Simulation summary

At the r²SCAN+rVV10 level, the 99Ru Mössbauer resonance in TlRuO4Cl [C2/m, #12] shows an isomer shift at Ru nuclei with respect to a metallic Ru absorber of 0.68 mm/s, an electric quadrupole interaction parameter eQV_zz for ruthenium of -1.14 mm/s, a Ru-site V_zz of -14.7 ×10²¹ V/m² and an EFG asymmetry (Ru) of 0.61.
At the r²SCAN level, the 99Ru Mössbauer spectrum of NbRu2Pd [P4/mmm] shows an isomer shift at Ru nuclei with respect to a metallic Ru absorber of -0.05 mm/s, an electric quadrupole interaction parameter eQV_zz for ruthenium of -0.12 mm/s, a Ru-site V_zz of -1.59 ×10²¹ V/m² and an EFG asymmetry (Ru) of 0.32.
At the r²SCAN level, the 99Ru Mössbauer resonance in Sr2AmRuO6 [P2_1/c, #14] shows an isomer shift at Ru nuclei with respect to a metallic Ru absorber of -0.19 mm/s, an electric quadrupole interaction parameter eQV_zz for ruthenium of 0.38 mm/s, a Ru-site V_zz of 4.89 ×10²¹ V/m² and an EFG asymmetry (Ru) of 0.80.